DFT results

Bi6Zn2Ru8O27 (space group C2) / r2SCAN meta-GGA / Fermi-level DOS including spin-orbit effects: 0.16 per eV per atom
MgPtNbO6 (space group P4_2nm) / r2SCAN meta-GGA / Fermi-level DOS including spin-orbit effects: 0.48 per eV per atom / cohesive energy E_c including the spin-orbit interaction: 5.34 eV atom⁻¹